Calculated properties

Crystal	Case	Theory	Remark	Result
α-tellurium dioxide	O vacancy, growth conditions giving the lowest defect formation energy	r²SCAN with HSE06 band edges	further charges may be stable	midgap formation energy 1.09 eV
D024 TiPt₃	(0001) facet, 11.2 Å slab	HSE	-	calculated band gap 0.00 eV